First-principles data

At the DFT (r2SCAN) level, cubic YPdAgIn in No. 216 shows an energy above the ground-state hull of 60 meV/atom, an E_coh of 3.99 eV atom⁻¹, a N(E_F) of 0.53 per eV per atom, a Sommerfeld constant without mass enhancement of 4.96 mJ/(mol K²) and a density of 8.62 g/cm³.
According to DFT (r2SCAN), hexagonal LaSc5Al3 in No. 193 has an energy above the ground-state hull of 63 meV/atom, an E_coh of 4.18 eV atom⁻¹, a N(E_F) of 0.99 per eV per atom, a Sommerfeld constant without mass enhancement of 21.06 mJ/(mol K²) and a density of 3.62 g/cm³.
According to DFT (r2SCAN), orthorhombic La2PtSn4 in No. 38 has an energy above the ground-state hull of 18 meV/atom, an E_coh of 4.64 eV atom⁻¹, a N(E_F) of 0.39 per eV per atom, a Sommerfeld constant without mass enhancement of 6.44 mJ/(mol K²), a density of 8.19 g/cm³ and a ΔE_f with SOC of -0.833 eV atom⁻¹.
According to DFT (r2SCAN), monoclinic Np2Tc3Si4 in No. 14 has an energy above the ground-state hull of 0.0 meV/atom, an E_coh of 5.78 eV atom⁻¹, a N(E_F) of 0.55 per eV per atom, a Sommerfeld constant without mass enhancement of 11.61 mJ/(mol K²), a density of 9.65 g/cm³ and a ΔE_f with SOC of -0.643 eV atom⁻¹.
According to DFT (r2SCAN), tetragonal Ca4MgAu5 in No. 123 has an energy above the ground-state hull of 40 meV/atom, an E_coh of 3.48 eV atom⁻¹, a N(E_F) of 0.60 per eV per atom, a Sommerfeld constant without mass enhancement of 14.2 mJ/(mol K²), a density of 8.72 g/cm³ and a ΔE_f with SOC of -0.772 eV atom⁻¹.
At the DFT (r2SCAN) level, Cu5Au7 in C2/m shows an energy above the ground-state hull of 32 meV/atom, an E_coh of 3.64 eV atom⁻¹, a N(E_F) of 0.27 per eV per atom, a Sommerfeld constant without mass enhancement of 7.6 mJ/(mol K²), a density of 15.52 g/cm³ and a ΔE_f with SOC of -0.027 eV atom⁻¹.
At the DFT (r2SCAN) level, trigonal Cu2TaF8 in No. 164 shows an energy above the ground-state hull of 131 meV/atom, an E_coh of 4.60 eV atom⁻¹, a N(E_F) of 0.15 per eV per atom, a Sommerfeld constant without mass enhancement of 3.8 mJ/(mol K²), a density of 5.28 g/cm³ and a ΔE_f with SOC of -2.523 eV atom⁻¹.
At the DFT (r2SCAN) level, tetragonal BaZn2Ge2 in No. 139 shows an energy above the ground-state hull of 84 meV/atom, an E_coh of 2.91 eV atom⁻¹, a N(E_F) of 0.31 per eV per atom, a Sommerfeld constant without mass enhancement of 3.60 mJ/(mol K²) and a density of 6.29 g/cm³.
According to DFT (r2SCAN), monoclinic La8Ag2Au in No. 12 has an energy above the ground-state hull of 20 meV/atom, an E_coh of 3.94 eV atom⁻¹, a N(E_F) of 0.93 per eV per atom, a Sommerfeld constant without mass enhancement of 24.2 mJ/(mol K²), a density of 7.22 g/cm³ and a ΔE_f with SOC of -0.256 eV atom⁻¹.
At the DFT (r2SCAN) level, orthorhombic RhZn3 in No. 59 shows an energy above the ground-state hull of 26 meV/atom, an E_coh of 2.82 eV atom⁻¹, a N(E_F) of 0.36 per eV per atom, a Sommerfeld constant without mass enhancement of 3.40 mJ/(mol K²) and a density of 9.21 g/cm³.
According to DFT (r2SCAN), hexagonal ZrTaAlC in No. 186 has an energy above the ground-state hull of 61 meV/atom, an E_coh of 6.89 eV atom⁻¹, a N(E_F) of 0.32 per eV per atom, a Sommerfeld constant without mass enhancement of 3.00 mJ/(mol K²), a density of 8.26 g/cm³ and a ΔE_f with SOC of -0.680 eV atom⁻¹.
According to r2SCAN+rVV10, 1T-chromium ditelluride (CrTe2) has an energy above the ground-state hull of 18 meV/atom, an E_coh of 3.28 eV atom⁻¹, a N(E_F) of 0.43 per eV per atom, a Sommerfeld constant without mass enhancement of 3.03 mJ/(mol K²), a density of 6.54 g/cm³ and a ΔE_f with SOC of -0.367 eV atom⁻¹.
At the DFT (r2SCAN) level, tetragonal Hf9InAl2 in No. 123 shows an energy above the ground-state hull of 11 meV/atom, an E_coh of 5.79 eV atom⁻¹, a N(E_F) of 0.78 per eV per atom, a Sommerfeld constant without mass enhancement of 22.1 mJ/(mol K²), a density of 11.92 g/cm³ and a ΔE_f with SOC of -0.221 eV atom⁻¹.
At the DFT (r2SCAN) level, orthorhombic ThCu3Al2 in No. 65 shows an energy above the ground-state hull of 0.0 meV/atom, an E_coh of 4.56 eV atom⁻¹, a N(E_F) of 0.34 per eV per atom, a Sommerfeld constant without mass enhancement of 4.86 mJ/(mol K²), a density of 8.05 g/cm³ and a ΔE_f with SOC of -0.425 eV atom⁻¹.
At the DFT (r2SCAN) level, orthorhombic CaAu5Si2 in No. 71 shows an energy above the ground-state hull of 38 meV/atom, an E_coh of 3.89 eV atom⁻¹, a N(E_F) of 0.29 per eV per atom, a Sommerfeld constant without mass enhancement of 5.36 mJ/(mol K²), a density of 11.79 g/cm³ and a ΔE_f with SOC of -0.341 eV atom⁻¹.
According to r2SCAN+rVV10, rhombohedral Ba8IrPt3 in No. 166 has an energy above the ground-state hull of 21 meV/atom, an E_coh of 4.19 eV atom⁻¹, a N(E_F) of 0.47 per eV per atom, a Sommerfeld constant without mass enhancement of 13.3 mJ/(mol K²), a density of 5.94 g/cm³ and a ΔE_f with SOC of -0.490 eV atom⁻¹.
At the DFT (r2SCAN) level, tetragonal cerium nickel borocarbide (CeNi2B2C) in No. 139 shows an energy above the ground-state hull of 0.0 meV/atom, an E_coh of 6.06 eV atom⁻¹, a N(E_F) of 0.68 per eV per atom, a Sommerfeld constant without mass enhancement of 9.60 mJ/(mol K²) and a density of 7.25 g/cm³. When it is measured, the Sommerfeld coefficient is 28.02 mJ/(mol K²) (fit from 0.2 to 1 K).
According to DFT (r2SCAN), Ti8PtAg3 in P4/mmm has an energy above the ground-state hull of 56 meV/atom, an E_coh of 4.52 eV atom⁻¹, a N(E_F) of 0.52 per eV per atom, a Sommerfeld constant without mass enhancement of 14.6 mJ/(mol K²), a density of 7.40 g/cm³ and a ΔE_f with SOC of -0.206 eV atom⁻¹.
According to DFT (r2SCAN), monoclinic Y16Ru5In14 in No. 10 has an energy above the ground-state hull of 0.0 meV/atom, an E_coh of 4.34 eV atom⁻¹, a N(E_F) of 0.58 per eV per atom, a Sommerfeld constant without mass enhancement of 48.0 mJ/(mol K²) and a density of 6.80 g/cm³.
According to r2SCAN+rVV10, La2YSnN in P4/mmm has an energy above the ground-state hull of 98 meV/atom, an E_coh of 5.39 eV atom⁻¹, a N(E_F) of 0.67 per eV per atom, a Sommerfeld constant without mass enhancement of 7.95 mJ/(mol K²), a density of 6.64 g/cm³ and a ΔE_f with SOC of -1.173 eV atom⁻¹.
At the DFT (r2SCAN) level, orthorhombic Mg6InSn5 in No. 71 shows an energy above the ground-state hull of 104 meV/atom, an E_coh of 2.50 eV atom⁻¹, a N(E_F) of 0.32 per eV per atom, a Sommerfeld constant without mass enhancement of 9.1 mJ/(mol K²), a density of 5.06 g/cm³ and a ΔE_f with SOC of -0.090 eV atom⁻¹.
According to DFT (r2SCAN), tetragonal Ca2CoNi3Ge4 in No. 115 has an energy above the ground-state hull of 29 meV/atom, an E_coh of 4.33 eV atom⁻¹, a N(E_F) of 0.44 per eV per atom, a Sommerfeld constant without mass enhancement of 10.3 mJ/(mol K²) and a density of 6.25 g/cm³.
According to DFT (r2SCAN), hexagonal Zr5GeBi3 in No. 193 has an energy above the ground-state hull of 0.0 meV/atom, an E_coh of 4.96 eV atom⁻¹, a N(E_F) of 0.53 per eV per atom, a Sommerfeld constant without mass enhancement of 11.16 mJ/(mol K²), a density of 9.54 g/cm³ and a ΔE_f with SOC of -0.573 eV atom⁻¹.
At the DFT (r2SCAN) level, ZrCoNiSi2 in I-4m2 shows an energy above the ground-state hull of 0.0 meV/atom, an E_coh of 5.68 eV atom⁻¹, a N(E_F) of 0.36 per eV per atom, a Sommerfeld constant without mass enhancement of 4.30 mJ/(mol K²) and a density of 6.49 g/cm³.
At the DFT (r2SCAN) level, cubic Sc2AuGa in No. 225 shows an energy above the ground-state hull of 26 meV/atom, an E_coh of 4.32 eV atom⁻¹, a N(E_F) of 0.48 per eV per atom, a Sommerfeld constant without mass enhancement of 4.56 mJ/(mol K²), a density of 7.69 g/cm³ and a ΔE_f with SOC of -0.761 eV atom⁻¹.
According to r2SCAN+rVV10, monoclinic Sr3ScHf2As6 in No. 12 has an energy above the ground-state hull of 27 meV/atom, an E_coh of 4.83 eV atom⁻¹, a N(E_F) of 0.22 per eV per atom, a Sommerfeld constant without mass enhancement of 6.4 mJ/(mol K²), a density of 6.27 g/cm³ and a ΔE_f with SOC of -1.351 eV atom⁻¹.
At the DFT (r2SCAN) level, orthorhombic Fe5Zn in No. 65 shows an energy above the ground-state hull of 22 meV/atom, an E_coh of 4.12 eV atom⁻¹, a N(E_F) of 0.47 per eV per atom, a Sommerfeld constant without mass enhancement of 6.66 mJ/(mol K²) and a density of 7.95 g/cm³.
According to DFT (r2SCAN), tetragonal Nb4MnSi in No. 124 has an energy above the ground-state hull of 96 meV/atom, an E_coh of 5.85 eV atom⁻¹, a N(E_F) of 0.92 per eV per atom, a Sommerfeld constant without mass enhancement of 12.96 mJ/(mol K²) and a density of 7.65 g/cm³.
At the DFT (r2SCAN) level, orthorhombic LaMn4Si2 in No. 65 shows an energy above the ground-state hull of 41 meV/atom, an E_coh of 4.15 eV atom⁻¹, a N(E_F) of 0.53 per eV per atom, a Sommerfeld constant without mass enhancement of 8.68 mJ/(mol K²) and a density of 5.54 g/cm³.
According to DFT (r2SCAN), Rh5Zn4Ga in P4/mmm has an energy above the ground-state hull of 11 meV/atom, an E_coh of 4.12 eV atom⁻¹, a N(E_F) of 0.38 per eV per atom, a Sommerfeld constant without mass enhancement of 9.0 mJ/(mol K²) and a density of 10.54 g/cm³.
At the DFT (r2SCAN) level, rhombohedral Mg4IrPt2 in No. 166 shows an energy above the ground-state hull of 80 meV/atom, an E_coh of 4.24 eV atom⁻¹, a N(E_F) of 0.25 per eV per atom, a Sommerfeld constant without mass enhancement of 4.20 mJ/(mol K²), a density of 9.41 g/cm³ and a ΔE_f with SOC of -0.590 eV atom⁻¹.
According to DFT (r2SCAN), monoclinic Au4ZnIn in No. 11 has an energy above the ground-state hull of 51 meV/atom, an E_coh of 3.07 eV atom⁻¹, a N(E_F) of 0.32 per eV per atom, a Sommerfeld constant without mass enhancement of 4.56 mJ/(mol K²), a density of 14.91 g/cm³ and a ΔE_f with SOC of -0.142 eV atom⁻¹.